First-principles data

r²SCAN+rVV10 gives Lu3PdAl3Ge2 in No. 189 a ρ of 8.55 g/cm³, an energy above the lowest-energy combination of other phases of -48 meV atom⁻¹, a crystal binding energy relative to isolated atoms of 5.03 eV atom⁻¹ and a N(E_F) of 0.33 per eV per atom.

r2SCAN predicts that Co2Ni6Cu3 in R-3m has a shortest Co–Ni distance of 2.46 Å, a distance between nearest copper atoms of 2.47 Å and a distance between nearest nickel atoms of 2.47 Å.

MACE-MPA-0 (machine-learned potential) predicts that Ba2CuIrGe6 in No. 38 has a G_VRH of 30.32 GPa, a polycrystalline Young's modulus (Hill) of 78.21 GPa, a Poisson's ratio (Voigt–Reuss–Hill average) of 0.289, a longitudinal sound speed in the polycrystalline material of 3.749 km s⁻¹, an aggregate shear-wave velocity V_S of 2.041 km s⁻¹ and a Debye temperature from elastic wave velocities of 241.8 K.

r2SCAN gives TiNbMoMn in No. 216 a DOS at the Fermi level of 1.06 per eV per atom.

r²SCAN+rVV10 predicts that α-Al (100) on top of cubic AlP (100), lattice match 2 (remark: this method failed a lab check: work of separation) has a work of separation per unit area of 1.49 J/m².

r²SCAN+rVV10 with HSE06 band edges predicts that trigonal SiO2 (01-11) on rhombohedral Al2O3 (01-12), lattice match 2 has a VBO (SiO2 relative to Al2O3) of -0.138 eV and a CBO (SiO2 relative to Al2O3) of -0.470 eV.

r2SCAN predicts that Ti4GaC2Bi in No. 187 has a DOS at the Fermi level of 0.39 per eV per atom.

r²SCAN+rVV10 predicts that C5H16Cl2MgO9P2 in No. 2 has an energy above hull (E_hull) of 137 meV atom⁻¹, a crystal binding energy relative to isolated atoms of 4.22 eV atom⁻¹ and a ρ of 1.82 g/cm³.

r2SCAN gives the (001) surface of BaSrCuO3 in C2/m (ending in Ba over O) (remark: The ionisation energy lies outside the usual range, so it may be wrong) a Δz of surface Ba (positive away from the slab center) of -0.16 Å.

r²SCAN+rVV10 with HSE06 band edges predicts that H at an interstitial site in CsPrS2 in No. 166 (at the chemical potential limit most favorable to the defect) has a defect formation energy of the +1 charge state for E_F at the valence band edge of -0.20 eV and a defect formation energy of the -1 charge state for E_F at the valence band edge of 3.98 eV.

HSE06 predicts that Sr vacancy in SrMg2N2 in P-3m1 (remark: further charges may be stable) has an E(-/2-) - E_VBM of 0.45 eV and an E_CBM - E(-/2-) of 2.46 eV.

OFR2 predicts that LaAuCuGa2 in No. 129 (biaxially strained by +0.5% in the (001) plane) has a near-Fermi-level density of states (DOS, window half-width ≈ 0.2 eV) of 0.569 states/eV per atom.

r²SCAN with HSE06 band edges predicts that Si-site P in orthorhombic Cu2ZnSiSe4 has a photoluminescence linewidth at 300 K for recombination of a valence-band hole with the defect in charge state 0 of 0.27 eV.

r²SCAN+rVV10 predicts that AsSe2 in No. 12 has a hole effective mass along b of 0.14 m_e, a m_h* along a of 0.25 m_e and a hole effective mass perpendicular to the ab plane of 24 m_e.

r2SCAN gives BaLa3(BO3)4 in R32 (remark: has imaginary modes) a largest imaginary phonon frequency of -53 cm-1.

r²SCAN+U predicts that SrVSi2O6 in No. 15 has an incompressibility of 123 GPa.